Computed values

Formula, Symmetry, Functional, Distance to the next valence band of its spin [eV]
orthorhombic WFeO4, Cmmm, r2SCAN+U, 1.33
monoclinic CuS2O8, C2/m, r2SCAN+rVV10, 0.27
Sr4Ti3IrO12, P4/m, DFT-r2SCAN, 0.00
GdTaO4, Cmc21, DFT-r2SCAN, 0.04
orthorhombic AuGdOSe, Cmme, DFT-r2SCAN, 0.82
monoclinic LaSe2O6, P21/c, DFT-r2SCAN, 0.00
NaUBr6, C2/c, r2SCAN+rVV10, 0.46
cubic Ti4AlTe8, F-43m, r2SCAN+rVV10, 0.00
RbTiTe2, C2/c, r2SCAN+rVV10, 0.01
tetragonal AmBrF, P4/nmm, DFT-r2SCAN, 0.00
cubic NiCdK2F6, Fm-3m, r2SCAN+U, 0.35
monoclinic MnBiSrSbO6, Pc, r2SCAN+U, 0.00